First-principles data

With r2SCAN+rVV10, we obtain for Cs2SrCdI6 (P21/c) a net magnetic moment of 0.00 μB per formula unit.